compound	symmetry	functional	free path beyond which half of the heat is carried at 300 K by the Boltzmann equation in r2SCAN [nm]	share of the heat-carrying phonons' scattering that is by four-phonon collisions at 300 K by the Boltzmann equation in r2SCAN [%]
MnPt2Se6	C2/m	r2SCAN+rVV10	101.8	5.9